Simulation summary

| crystal | symmetry | theory | result |
|---|---|---|---|
| monoclinic Sr₃IrSb₃ | No. 12 | r²SCAN+rVV10 | bare plasma frequency ωpl 2.25 eV; rms Fermi velocity ⟨v_F²⟩^(1/2) 3.59 ×10⁵ m/s; electrical resistivity times electron MFP 38.4 ×10⁻¹⁶ Ω m²; lowest free-carrier plasma energy 0.97 eV; maximum plasma frequency 3.39 eV; ρλ along the most favorable axis 19.2 ×10⁻¹⁶ Ω m² |
| tetragonal MoCo₃Ga₂ | No. 123 | r²SCAN | bare plasma frequency ωpl 4.11 eV; rms Fermi velocity ⟨v_F²⟩^(1/2) 4.36 ×10⁵ m/s; electrical resistivity times electron MFP 14.2 ×10⁻¹⁶ Ω m²; lowest free-carrier plasma energy 2.89 eV; maximum plasma frequency 4.60 eV; ρλ along the most favorable axis 11.7 ×10⁻¹⁶ Ω m² |
| hexagonal InTa₃S₆ | No. 193 | r²SCAN | bare plasma frequency ωpl 2.66 eV; rms Fermi velocity ⟨v_F²⟩^(1/2) 3.83 ×10⁵ m/s; electrical resistivity times electron MFP 26.9 ×10⁻¹⁶ Ω m²; lowest free-carrier plasma energy 0.97 eV; maximum plasma frequency 3.19 eV; ρλ along the most favorable axis 18.6 ×10⁻¹⁶ Ω m² |
| monoclinic VCoSi | No. 11 | r²SCAN | bare plasma frequency ωpl 1.18 eV; rms Fermi velocity ⟨v_F²⟩^(1/2) 1.24 ×10⁵ m/s; electrical resistivity times electron MFP 47.5 ×10⁻¹⁶ Ω m²; lowest free-carrier plasma energy 0.68 eV; maximum plasma frequency 1.69 eV; ρλ along the most favorable axis 25.1 ×10⁻¹⁶ Ω m² |
| cubic ZrNiPdZn | No. 216 | r²SCAN | bare plasma frequency ωpl 5.03 eV; rms Fermi velocity ⟨v_F²⟩^(1/2) 4.88 ×10⁵ m/s; electrical resistivity times electron MFP 9.88 ×10⁻¹⁶ Ω m² |
| tetragonal Sc₂AgGe₂ | No. 127 | r²SCAN | bare plasma frequency ωpl 3.69 eV; rms Fermi velocity ⟨v_F²⟩^(1/2) 4.41 ×10⁵ m/s; electrical resistivity times electron MFP 17.3 ×10⁻¹⁶ Ω m²; lowest free-carrier plasma energy 3.46 eV; maximum plasma frequency 3.81 eV; ρλ along the most favorable axis 16.4 ×10⁻¹⁶ Ω m² |
| monoclinic Sr₃Pd₄Al₂ | No. 12 | r²SCAN | bare plasma frequency ωpl 4.06 eV; rms Fermi velocity ⟨v_F²⟩^(1/2) 5.70 ×10⁵ m/s; electrical resistivity times electron MFP 18.5 ×10⁻¹⁶ Ω m²; lowest free-carrier plasma energy 2.34 eV; maximum plasma frequency 5.43 eV; ρλ along the most favorable axis 11.6 ×10⁻¹⁶ Ω m² |
| tetragonal MnFe₃Al₄ | No. 123 | r²SCAN | bare plasma frequency ωpl 2.97 eV; rms Fermi velocity ⟨v_F²⟩^(1/2) 3.34 ×10⁵ m/s; electrical resistivity times electron MFP 19.7 ×10⁻¹⁶ Ω m²; lowest free-carrier plasma energy 2.73 eV; maximum plasma frequency 3.08 eV; ρλ along the most favorable axis 17.7 ×10⁻¹⁶ Ω m² |